Calculated properties

| compound | symmetry | system | theory | frequency below which heat is carried in 100 nm grains (50%) [cm-1] | frequency below which heat is carried in 100 nm grains (90%) [cm-1] |
|---|---|---|---|---|---|
| GaSiO3 | P-31m | at 300 K | DFT-r2SCAN | 116 | 377 |
| zinc monoarsenide | Pbca | at 300 kelvin | DFT-r2SCAN | 46 | 123 |
| Cs3InS3 | C2/m | at 300 K | r²SCAN+rVV10 | 22 | 82 |
| Zr3N4 | Fd-3m | at 300 K | DFT-r2SCAN | 103 | 280 |
| LiYF4 | I41/a | at 300 K | DFT-r2SCAN | 76 | 268 |
| zinc hexafluorosilicate | R-3 | at 300 kelvin | DFT-r2SCAN | 74 | 230 |
| β-PtO2 | Pnnm | at 300 K | DFT-r2SCAN | 150 | 245 |
| C6H6NO8PrS | P-1 | at 300 kelvin | r²SCAN+rVV10 | 51 | 118 |
| FeBAs2O6 | C2/c | at 300 K | r²SCAN+U+rVV10 | 66 | 250 |
| strontium hexaaluminate | P63mc | at 600 kelvin | DFT-r2SCAN | 156 | 445 |
| silicon monosulfide | Cmc21 | at 300 kelvin | r²SCAN+rVV10 | 131 | 285 |